## trigonal Ba3MnSb2O6 (P-3m1)
r2SCAN+U results
convex hull distance ΔE_hull: 106 meV atom⁻¹
D(E_F): 0.19 per eV per atom
Sommerfeld parameter γ from the bare DOS at E_F: 5.3 mJ/(mol K²)
crystal density: 6.35 g/cm3
formation energy with SOC: -2.233 eV/atom

## Mg6AuSn2 (Immm)
r2SCAN results
convex hull distance ΔE_hull: 58 meV atom⁻¹
energy of cohesion: 2.53 eV/atom
D(E_F): 0.41 per eV per atom
Sommerfeld parameter γ from the bare DOS at E_F: 8.73 mJ/(mol K²)
crystal density: 4.36 g/cm3
formation energy with SOC: -0.301 eV/atom

## AgZnCrF6 (P-31c)
r2SCAN+U results
S_vib(50 K): 27.9 J/(mol K)
S_vib(100 K): 77.4 J/(mol K)
S_vib(200 K): 168.3 J/(mol K)
S_vib(298 K): 239.4 J/(mol K)
S_vib(600 K): 382.5 J/(mol K)
S_vib(1000 K): 493.2 J/(mol K)

## monoclinic CaNi2O4 (P2/c)
r2SCAN+U results
constant-volume heat capacity (Cv, 50 K): 11.2 J/(mol K)
constant-volume heat capacity (Cv, 100 K): 42.7 J/(mol K)
constant-volume heat capacity (Cv, 200 K): 100.1 J/(mol K)
constant-volume heat capacity (Cv, 298 K): 131.6 J/(mol K)
constant-volume heat capacity (Cv, 600 K): 161.7 J/(mol K)
constant-volume heat capacity (Cv, 1000 K): 170.1 J/(mol K)

## TiAu2 (I4/mmm), -1.2% biaxial strain in the (100) plane
PBEsol+DMFT results
Sommerfeld coefficient γ: 7.845 mJ/(mol K²)

## a-Hf0.89Al0.11O1.748N0.132
r2SCAN+rVV10 results
remark: a learned potential made the glass
vibrational entropy at 300 K: 2.37 k_B per atom
phonon zero-point energy: 69.7 meV atom⁻¹

## tetragonal Ti3Mn4Al (P4/mmm), double counting: fixed, bands: pbesol, kelvin: 600
PBEsol+DMFT at 600 K with a fixed double counting results
magnetic-ion share of the DMFT DOS at the gap edge where that share is smaller (0 if gapless or if a wide band sets the gap): 0.00 %
electronic heat capacity coefficient by DMFT: 80.0 mJ/(mol K²)

## tetragonal Nb2MnIn (P4/mmm), (001)-plane biaxial strain: -0.5%
PBEsol+DMFT results
Sommerfeld coefficient γ: 9.444 mJ/(mol K²)

## rhombohedral Zr2V3Ir (R-3m)
PBEsol+DMFT results
Sommerfeld coefficient γ: 8.670 mJ/(mol K²)

## orthorhombic Ca2Ni2Si (Fdd2)
r2SCAN results
convex hull distance ΔE_hull: 12 meV atom⁻¹
energy of cohesion: 4.06 eV/atom
D(E_F): 0.38 per eV per atom
Sommerfeld parameter γ from the bare DOS at E_F: 4.45 mJ/(mol K²)
crystal density: 4.03 g/cm3

## cubic TiNbCo4 (F-43m), 1:1 superlattice
PBEsol+DMFT results
Sommerfeld coefficient γ: 36.924 mJ/(mol K²)

## cubic Ca4AgIn12 (Im-3m)
r2SCAN results
convex hull distance ΔE_hull: 48 meV atom⁻¹
energy of cohesion: 2.73 eV/atom
D(E_F): 0.44 per eV per atom
Sommerfeld parameter γ from the bare DOS at E_F: 17.5 mJ/(mol K²)
crystal density: 6.25 g/cm3

## triclinic Mn8FeCoGa2 (P-1)
PBEsol+DMFT results
Sommerfeld coefficient γ: 129.8 mJ/(mol K²)

## CrN (P63/mmc)
r2SCAN results
constant-volume heat capacity (Cv, 50 K): 1.4 J/(mol K)
constant-volume heat capacity (Cv, 100 K): 9.0 J/(mol K)
constant-volume heat capacity (Cv, 200 K): 25.4 J/(mol K)
constant-volume heat capacity (Cv, 298 K): 35.2 J/(mol K)
constant-volume heat capacity (Cv, 600 K): 45.4 J/(mol K)
constant-volume heat capacity (Cv, 1000 K): 48.2 J/(mol K)
measured: CrN (Fm-3m): heat capacity = 52.4 J/(mol K)

## Cr2AlC (R3m)
PBEsol+DMFT results
Sommerfeld coefficient γ: 9.088 mJ/(mol K²)
measured: Cr2AlC (Cr2AlC type, P63/mmc): Sommerfeld coefficient = 17.148 mJ/(mol K²) (specific heat)

## amorphous Co73Zr15Ni12
r2SCAN results
remark: a learned potential made the glass; some cells are partly ordered
vibrational entropy at 300 K: 3.78 k_B per atom
phonon zero-point energy: 33.9 meV atom⁻¹

## monoclinic Zr4HfTaMo2C8 (C2/m)
PBEsol+DMFT results
Sommerfeld coefficient γ: 13.28 mJ/(mol K²)

## rhombohedral Ca2La3Sb3O14 (R-3m)
r2SCAN results
S_vib(50 K): 29 J/(mol K)
S_vib(100 K): 110 J/(mol K)
S_vib(200 K): 293 J/(mol K)
S_vib(298 K): 449 J/(mol K)
S_vib(600 K): 783 J/(mol K)
S_vib(1000 K): 1052 J/(mol K)

## tetragonal Zr2NiRuBi2 (I-42d)
r2SCAN results
S_vib(50 K): 21.6 J/(mol K)
S_vib(100 K): 72.6 J/(mol K)
S_vib(200 K): 156.0 J/(mol K)
S_vib(298 K): 211.8 J/(mol K)
S_vib(600 K): 313.8 J/(mol K)
S_vib(1000 K): 389.4 J/(mol K)

## cubic Sr2PtPd (Fm-3m)
r2SCAN results
lowest q = 0 optical phonon frequency ν_opt (minus sign if imaginary): 57.84 1/cm
average linear CTE at 300 K: 17.11 10⁻⁶/K
average Grüneisen parameter at 300 K: 1.734
heat capacity at 300 K under constant pressure: 101.24 J/(mol K)
standard entropy at 298.15 K: 198.68 J/(mol K)

## Sr3Si4 (Immm)
r2SCAN results
convex hull distance ΔE_hull: 14 meV atom⁻¹
energy of cohesion: 3.92 eV/atom
D(E_F): 0.52 per eV per atom
Sommerfeld parameter γ from the bare DOS at E_F: 8.47 mJ/(mol K²)
crystal density: 3.49 g/cm3

## tetragonal Ti2W2N3 (I4/mmm)
PBEsol+DMFT results
Sommerfeld coefficient γ: 6.160 mJ/(mol K²)

## Sr2IrSnN (P4/mmm)
r2SCAN results
convex hull distance ΔE_hull: 128 meV atom⁻¹
energy of cohesion: 4.38 eV/atom
D(E_F): 0.63 per eV per atom
Sommerfeld parameter γ from the bare DOS at E_F: 7.45 mJ/(mol K²)
crystal density: 6.93 g/cm3
formation energy with SOC: -0.621 eV/atom

## SrSO4 (P6422)
r2SCAN results
S_vib(50 K): 11.4 J/(mol K)
S_vib(100 K): 38.4 J/(mol K)
S_vib(200 K): 85.2 J/(mol K)
S_vib(298 K): 121.8 J/(mol K)
S_vib(600 K): 202.2 J/(mol K)
S_vib(1000 K): 271.8 J/(mol K)
measured: SrSO4 (Pnma): standard entropy = 117 J/(mol K) (298 K)